Simulation summary

Crystal & Space group & Case & Theory & Remark & Result \\
\hline
TiNb₂O₆ & C2 & - & HSE06 hybrid DFT & - & maximum absolute local magnetic moment on Ti (atomic-sphere integration) 0.66 μB; maximum absolute local magnetic moment on Nb (atomic-sphere integration) 0.29 μB \\
Ru₄Rh₅ & I4/mmm & neutral oxygen interstitial defect (Oᵢ), 27 atoms per supercell & HSE06 hybrid DFT & - & D(E) averaged from about 0.4 eV below to about 0.4 eV above EF 0.652 states/eV per atom \\
BaTb₂S₄ & Pnma & missing terbium atom (VTb), 4c site (0.07, 0.25, 0.39) & r2SCAN+rVV10 with HSE06 band edges & further charges may be stable & ZPL energy for electron capture by the -2 charge state 1.24 eV; lattice reorganization energy λ (e⁻ capture, initial q = -2) 0.51 eV; mean phonon energy ħω for electron capture at q = -2 23 meV; lower limit on the Huang–Rhys factor for electron capture by a center of charge -2 21.8; classical CC-diagram barrier to nonradiative electron trapping by a defect of charge -2 0.27 eV; PL band maximum ħω_max for radiative capture of a CBM electron in charge state -2 0.74 eV \\
Sm₂US₅ & Pnma & 600 K & r2SCAN meta-GGA & - & ω at 50% κph accumulation (100 nm grains) 44 cm-1; ω at 90% κph accumulation (100 nm grains) 117 cm-1 \\